First-principles data

zirconium gallium hydride (Zr3Ga9H) (Cm)
functional: r²SCAN
unit cell volume: 421.2 Å³
number of atoms in the cell: 26
volume per atom: 16.20 Å³

mercury zinc cadmium sulfide (HgZn2CdS4) (Pm)
functional: WC
unit cell volume: 174.6 Å³
number of formula units Z: 1
volume per atom: 21.83 Å³

magnesium beryllium phosphide (Mg2BeP2) (P21/c)
functional: HSEsol
unit cell volume (20 atoms): 332.2 Å³

CaZn2S2Te (P3m1)
functional: AM05
unit cell volume (Z = 1): 155.4 Å³
volume per atom: 25.90 Å³

magnesium cobalt oxide (MgCo2O4) (Fd-3m)
functional: PET-OMat-S (machine-learned potential)
unit cell volume (Z = 8): 541.2 Å³

wurtzite CdSe (P63mc)
functional: PET-OMat-S (machine-learned potential)
unit cell volume (4 atoms): 119.6 Å³

Ti-Mo-Co compound TiMoCo6 (P-6m2)
functional: PBE
unit cell volume: 91.34 Å³
number of formula units Z: 1

Ba-Sr-Cu compound BaSrCu2 (P-3m1)
functional: r²SCAN+rVV10
unit cell volume: 261.0 Å³
number of formula units Z: 2
volume per atom: 32.63 Å³

lithium strontium manganese nitride (LiSr2MnN4) (P21)
functional: r²SCAN
unit cell volume (Z = 2): 226.2 Å³

silver palladium sulfide (Ag2PdS2) (Cmc21)
functional: r²SCAN
unit cell volume: 375.0 Å³
number of formula units Z: 4
volume per atom: 18.75 Å³

cubic BaTiO3 (Pm-3m)
functional: rigid-ion Morse (force field)
unit cell volume: 64.12 Å³
number of formula units Z: 1

Np-Fe compound NpFe2 (Fd-3m)
functional: MACE-MPA-0 (machine-learned potential)
unit cell volume (Z = 8): 366.8 Å³
volume per atom: 15.28 Å³